- trigonal LaOsBr (space group P3̄m1): PBE calculated band gap 0.00 eV
- Li3Rh4H4 (space group P-6m2): r2SCAN calculated band gap 0.00 eV
- 2H-SiC (space group P63mc): HSE06 calculated band gap 3.18 eV; vs observed: band gap = 3.2 eV (2H)
- rhombohedral Mn₄As₂Te (space group R3̄m): HSE06 calculated band gap 0.94 eV
- Mn2FeBe3 (space group Cm): r2SCAN calculated band gap 0.00 eV
- rhombohedral LaAgO₂ (space group R3̄m): HSE06 calculated band gap 4.23 eV
- monoclinic HfZrSe₆ (space group Pm): HSE06+D3 calculated band gap 0.67 eV
- Na2CoScO4 (space group P2/m): r2SCAN+rVV10 calculated band gap 1.54 eV
- rhombohedral BaTiO₃ (space group R3m), +1.5% uniaxial strain parallel to [0001]: GW (G0W0 from PBE) calculated band gap 3.95 eV; vs observed: unstrained BaTiO3 (perovskite, P4mm): band gap = 3.22 eV
- orthorhombic Ba₂OIF (space group Cmme): r2SCAN+rVV10 calculated band gap 3.94 eV
- trigonal GaAl₂PN₂ (space group P3m1): LDA calculated band gap 0.00 eV
- orthorhombic PtGeSe (space group Pmn2₁): HSE06 calculated band gap 0.00 eV
- cubic BaZrO₃, -2.4% uniaxial strain parallel to [110]: vdW-DF-cx calculated band gap 2.94 eV; vs observed: unstrained BaZrO3 (cubic perovskite, Pm-3m): band gap = 5.33 eV
- orthorhombic Sc₂Se₃(010) (space group Pnma), 5.7 Å thick film: HSE06 calculated band gap 2.23 eV; vs observed: bulk Sc2Se3 (Fddd): band gap = 2.13 eV
- rhombohedral Mg₂SnGeO₆ (space group R3), (112̄0) in-plane biaxial strain of -2%: HSE06@PBE calculated band gap 4.06 eV
- tetragonal CsVO₂ (space group I4̄2d): r2SCAN+rVV10 calculated band gap 0.00 eV
- rhombohedral MgSiO₃ (space group R3̄c): LDA calculated band gap 3.83 eV; vs observed: MgSiO3 (enstatite, Pbca): band gap = 8.8 eV (300 K, normal-incidence specular reflectance)
- orthorhombic MnFe₂B (space group Pnma): r2SCAN calculated band gap 0.00 eV
- AlAs, in the GaAs lattice: HSE06@PBE calculated band gap 2.09 eV; vs observed: unstrained AlAs (zincblende, F-43m): band gap = 2.13 eV (300 K)
- 3R-MoS₂ (space group R3m), at a pressure of 2 GPa: HSE06@PBE calculated band gap 1.09 eV
- monoclinic Na₃Mg₂TaO₆ (space group C2/m): r2SCAN calculated band gap 4.99 eV
- monoclinic CrVO(PO₄) (space group C2/c): r2SCAN+rVV10 calculated band gap 0.65 eV
- 2H-ZnSe, at a pressure of 2 GPa: PBEsol calculated band gap 1.39 eV; vs observed: ZnSe (wurtzite, P63mc) at ambient pressure: band gap = 2.8 eV (0 K, direct)
- tetragonal Cd₂PCl (space group I4̄2d): r2SCAN+rVV10 calculated band gap 1.43 eV